Calculated properties

We ran r²SCAN on AgCsI2 (space group P4/nmm) and found that its calculated band gap is 1.78 eV.